Computed values

formula	space group	case	method	remark	result	measured
BrHIY	P63mc	uniaxial strain ∥ [0001]: -1%	RS-DDH	-	calculated VBM–CBM gap 4.56 eV	-
SnS2	R-3m	-	HSE06	-	calculated VBM–CBM gap 2.26 eV	SnS2 (hexagonal, P-3m1): band gap = 2.22 eV (300 K)
C3Ho2Mo2	C2/m	-	r2SCAN + spin-orbit coupling	The undoped crystal's own electrons and holes change the coefficient by 10 μV/K or more up to 10²¹ per cm³ at 300 K, up to 10²¹ at 600 K and up to 10²¹ at 900 K, and the second set's often at heavier doping and lower temperature too. Those values, of which some even have their sign reversed, hang on the overlap, and on giving electrons and holes the same relaxation time. r2SCAN can close a real gap	undoped electrical conductivity over relaxation time at 300 K 170 ×10¹⁸ per Ω m s; undoped electrical conductivity over relaxation time at 600 K 170 ×10¹⁸ per Ω m s; undoped electrical conductivity over relaxation time at 900 K 180 ×10¹⁸ per Ω m s	-
NiSiTa	F-43m	at p = 10 GPa	HSE06	-	frequency of the lowest Γ-point optical mode (negative values denote imaginary frequencies) 259.1 1/cm	-